crystal & symmetry & system & theory & remark & result \\
\hline
(010) monoclinic In$_4$AlAs$_3$Sb$_2$ surface & Cm, no. 8 & 6.5-Å-thick slab & r2SCAN & - & surface ionisation energy 5.11 eV \\
Fe3Ni & P4/mmm & - & r2SCAN & - & intensity reflection coefficient at 450 nm 54 %; intensity reflection coefficient at 550 nm 55 %; intensity reflection coefficient at 633 nm 56 %; intensity reflection coefficient at 650 nm 57 % \\
tetragonal NbAl & P4/nmm, no. 129 & - & r²SCAN+SOC & - & density of electronic states g(E) within roughly 0.2 eV on either side of the Fermi level 0.702 states/eV per atom; ⟨v$_F$⟩ 4.047 10⁵ m/s \\
monoclinic CsYbP$_2$O$_7$ & P2$_1$/c, no. 14 & - & r2SCAN & - & K$_0$ 44 GPa \\
HfSiO4 & P63mc & - & G0W0+BSE & - & lowest direct exciton binding energy 1.298 eV; refractive index at 589 nm including excitonic effects 1.559 \\
orthorhombic K$_2$CuAs & Cmcm, no. 63 & mobile electrons & r²SCAN+SOC & - & S (900 K, doping 1e+18 cm⁻³) -571 μV K⁻¹; S (900 K, doping 1e+19 cm⁻³) -375 μV K⁻¹; S (900 K, doping 1e+20 cm⁻³) -197 μV K⁻¹; S (900 K, doping 1e+21 cm⁻³) -92 μV K⁻¹ \\
tetragonal GaAl$_2$Sb$_3$ & I$\bar{4}$m2, no. 119 & - & PET-OMat-S (machine-learned potential) & - & lowest ω$_{opt}$(Γ) (< 0 if imaginary) 60.02 cm⁻¹; orientation-averaged phonon thermal conductivity at 300 K 28.82 W/m-K; phonon thermal conductivity perpendicular to the c-axis at 300 K 31.06 W/m-K; Tr(κ$_L$)/3 at 300 K with zero isotopic mass variance 29.25 W/m-K \\
(100) tetragonal BaAuIn$_3$ surface & I4mm, no. 107 & 9.5-Å-thick slab & r2SCAN & - & density of electronic states g(E) within roughly 0.2 eV on either side of the Fermi level 0.560 states/eV per atom \\
rhombohedral Ba$_4$SrH$_{10}$ & R$\bar{3}$m, no. 166 & - & r2SCAN & - & average Ba Bader charge 1.47 e; average Sr Bader charge 1.55 e; average H Bader charge -0.74 e \\
trigonal MgTiPd$_2$Ga$_2$ & P$\bar{3}$m1, no. 164 & - & r2SCAN & - & Ti 3d orbital occupancy per atom 2.9; DOS-weighted average of E − E$_F$ over occupied Ti 3d states -1.71 eV; Pd 4d orbital occupancy per atom 9.3; DOS-weighted average of E − E$_F$ over occupied Pd 4d states -3.62 eV; Ga 4s orbital occupancy per atom 1.3; DOS-weighted average of E − E$_F$ over occupied Ga 4s states -6.79 eV \\
tetragonal VCu$_3$Zn$_2$ & P4/mmm, no. 123 & - & r2SCAN & - & density of states at the Fermi energy 0.44 per eV per atom \\
orthorhombic Sc$_3$NbN$_4$ & Cmmm, no. 65 & - & r2SCAN & - & rigidity modulus 182 GPa; Young's modulus of elasticity 436 GPa; Poisson's ratio σ 0.20; density 5.33 g cm⁻³; bulk modulus 243 GPa; universal anisotropic index 0.01 \\
orthorhombic lithium cyanide & Pnma, no. 62 & - & TM & - & CBM effective mass 1.41 mₑ \\
monoclinic Mg$_3$Au$_4$Al$_2$ & C2/m, no. 12 & - & r2SCAN & - & average Mg Bader charge 1.62 e; average Au Bader charge -2.05 e; average Al Bader charge 1.67 e \\
orthorhombic Co$_5$IrGa$_6$ & Cmmm, no. 65 & - & r²SCAN+SOC & - & Ir orbital magnetic moment (spin quantization axis along b) 0.005 Bohr magnetons; orbital contribution to the Ir magnetic moment with spins oriented along the a axis 0.002 Bohr magnetons \\
gamma-manganese dioxide & C2/m, no. 12 & - & r²SCAN+U & - & vib. free energy (50 K) 83 meV atom⁻¹; vib. free energy (100 K) 83 meV atom⁻¹; vib. free energy (200 K) 78 meV atom⁻¹; vib. free energy (298 K) 68 meV atom⁻¹; vib. free energy (600 K) 4 meV atom⁻¹; vib. free energy (1000 K) -135 meV atom⁻¹ \\
orthorhombic Hg$_2$BeTe$_3$ & Cmc2$_1$, no. 36 & mobile electrons & HSE06+SOC & - & peak τ-scaled power factor σS²/τ at 300 K under the constraint abs(S) ≥ 100 μV K⁻¹ 1.1 ×10¹⁰ W/(m K² s); peak τ-scaled power factor σS²/τ at 600 K under the constraint abs(S) ≥ 100 μV K⁻¹ 6.6 ×10¹⁰ W/(m K² s) \\
monoclinic CoCrB$_2$O$_6$ & C2/c, no. 15 & - & r²SCAN+U & - & rigidity modulus 173 GPa; Young's modulus of elasticity 428 GPa \\
orthorhombic Gd$_2$Ni$_3$Si$_5$ & Ibam, no. 72 & - & r2SCAN & - & distance between the nearest nickel and silicon atoms 2.29 angstrom; distance between the nearest gadolinium and silicon atoms 2.87 angstrom \\
monoclinic TiSn$_2$S$_2$Te$_2$Se$_2$ & C2/m, no. 12 & - & LDA & - & theoretical energy gap 0.00 eV \\
trigonal CaLa$_2$N & P$\bar{3}$m1, no. 164 & - & r²SCAN+rVV10 & metallic, and in good metals electrons carry most of the heat & ratio of bulk to shear moduli (K/G) 2.39; longitudinal speed of sound 3.61 km/s; shear-wave speed c$_s$ 1.87 km/s; v$_m$ 2.09 km/s; Debye temperature 201 K; κ$_{min}$ 0.42 W/m-K \\
orthorhombic C$_6$H$_8$N$_2$NiO$_4$S & Cmcm, no. 63 & - & r²SCAN+rVV10 & - & formation energy per atom -0.51 eV/atom \\
orthorhombic CrMnSi$_4$ & Cmmm, no. 65 & - & r2SCAN & - & K$_0$ 199 GPa \\
monoclinic IrV$_3$O$_9$ & C2/c, no. 15 & substitutional Si on the vanadium site, frac. coords [0.12, 0.1, 0.18], Wyckoff symbol 8f & r²SCAN with HSE06 band edges & further charges may be stable & (0/-) thermodynamic transition level above the valence band edge 0.45 eV; (0/-) thermodynamic transition level below the conduction band edge 1.22 eV \\